Computed values

According to r2SCAN, Sr3Pd4Sn2 in C2/m has an energy above hull (E_hull) of 17 meV per atom, a cohesive energy of 3.90 eV atom⁻¹, a N(EF) of 0.54 per eV per atom, a γ_bare of 11.43 mJ/(mol K²), a ρ of 6.82 g/cm3 and a formation enthalpy with spin-orbit coupling of -0.748 eV atom⁻¹.

According to r2SCAN, Cr2Fe in P-1 has an energy above hull (E_hull) of 263 meV per atom, a cohesive energy of 3.62 eV atom⁻¹, a N(EF) of 0.55 per eV per atom, a γ_bare of 3.90 mJ/(mol K²) and a ρ of 6.86 g/cm3.

According to r2SCAN, Mn8Si2B3 in Pmmn has an energy above hull (E_hull) of 65 meV per atom, a cohesive energy of 4.45 eV atom⁻¹, a N(EF) of 0.37 per eV per atom, a γ_bare of 11.4 mJ/(mol K²) and a ρ of 6.23 g/cm3.

At the r2SCAN level, Sr3Pd7Sb2 in P2/m shows an energy above hull (E_hull) of 65 meV per atom, a cohesive energy of 3.95 eV atom⁻¹, a N(EF) of 0.36 per eV per atom, a γ_bare of 10.2 mJ/(mol K²), a ρ of 7.66 g/cm3 and a formation enthalpy with spin-orbit coupling of -0.678 eV atom⁻¹.

At the r2SCAN level, NiCu4Au3 in I4/mmm shows an energy above hull (E_hull) of 39 meV per atom, a cohesive energy of 3.82 eV atom⁻¹, a N(EF) of 0.30 per eV per atom, a γ_bare of 5.68 mJ/(mol K²), a ρ of 13.75 g/cm3 and a formation enthalpy with spin-orbit coupling of -0.021 eV atom⁻¹.

According to r2SCAN, Hf2Pd9Sb in P4/mmm has an energy above hull (E_hull) of 18 meV per atom, a cohesive energy of 5.06 eV atom⁻¹, a N(EF) of 0.28 per eV per atom, a γ_bare of 7.8 mJ/(mol K²), a ρ of 12.47 g/cm3 and a formation enthalpy with spin-orbit coupling of -0.710 eV atom⁻¹.

At the r2SCAN level, TiMnSn in P6_3/mmc shows an energy above hull (E_hull) of 0.0 meV per atom, a cohesive energy of 4.01 eV atom⁻¹, a N(EF) of 0.59 per eV per atom, a γ_bare of 4.20 mJ/(mol K²), a ρ of 6.96 g/cm3 and a formation enthalpy with spin-orbit coupling of -0.289 eV atom⁻¹.

According to r2SCAN, Sc2Ir3Si4 in Cmce has an energy above hull (E_hull) of 45 meV per atom, a cohesive energy of 6.33 eV atom⁻¹, a N(EF) of 0.38 per eV per atom, a γ_bare of 8.10 mJ/(mol K²), a ρ of 9.48 g/cm3 and a formation enthalpy with spin-orbit coupling of -0.973 eV atom⁻¹.